First-principles data

tetragonal Fe5W3 (space group P4/mmm), 4.5 GPa by DFT-r2SCAN => cell volume per atom 12.9 Å3/atom
orthorhombic CoVP2 (space group Pmc2_1) by DFT-r2SCAN => magnitude of the Co quadrupole coupling constant 30.9 MHz, highest ν_NQR(Co) 6.62 MHz